DFT-PBEsol run on InHCl (I4/mmm) (remark: doubtful: two programs disagree under PBEsol) finished: optical anisotropy Δn (n_e − n_o) = -0.190